{"compound": "a-Al₀.₆Zr₀.₄O₁.₀₃N₀.₄₄/4H-SiC", "method": "dielectric-dependent PBE0", "remark": "a learned potential made the glass", "computed energy gap of the insulator [eV]": 4.88}
{"compound": "a-P₂O₅/Si₃Ge", "method": "dielectric-dependent PBE0", "remark": "a learned potential made the glass; this method failed its lab check", "computed energy gap of the insulator [eV]": 8.908}
{"compound": "a-B₀.₆Lu₀.₄O₁.₀₉N₀.₂₇/SiGe", "method": "dielectric-dependent PBE0", "remark": "a learned potential made the glass; this method failed its lab check", "computed energy gap of the insulator [eV]": 6.143}
{"compound": "a-Nd₀.₅Zr₀.₅O₁.₅N₀.₁₇/GaN", "method": "dielectric-dependent PBE0", "remark": "a learned potential made the glass; 4f levels left out", "computed energy gap of the insulator [eV]": 4.853}